{"compound": "monoclinic RaAs3", "space_group": "C2/m, No. 12", "method": "r²SCAN+rVV10", "plasma frequency [eV]": 0.55, "square root of the mean-square Fermi velocity [×10⁵ m/s]": 2.96, "resistivity–mean free path product (ρλ) [×10⁻¹⁶ Ω m²]": 514, "lowest plasma frequency ω_p [eV]": 0.31, "maximum plasma frequency [eV]": 0.77, "product of resistivity and electron mean free path along the most favourable axis [×10⁻¹⁶ Ω m²]": 284}
{"compound": "tetragonal Ca5Si2P", "space_group": "I4/mcm, No. 140", "method": "r²SCAN", "bulk modulus B [GPa]": 46}